First-principles data

| formula | functional | remark | S (undoped, τ ∝ 1/DOS, 300 K) [μV K⁻¹] | S (undoped, τ ∝ 1/DOS, 600 K) [μV K⁻¹] | S (undoped, τ ∝ 1/DOS, 900 K) [μV K⁻¹] |
|---|---|---|---|---|---|
| inverse perovskite Sr3SbN | r²SCAN + spin-orbit coupling | The undoped crystal's own electrons and holes change the coefficient by 10 μV/K or more up to 10¹⁸ per cm³ at 600 K and up to 10¹⁹ at 900 K, and the second set's often at heavier doping and lower temperature too. Those values, of which some even have their sign reversed, hang on the gap, and on giving electrons and holes the same relaxation time. r2SCAN usually makes a gap too narrow. HSE06 gives these bands a gap of 0.86 eV | -175 | -184 | -182 |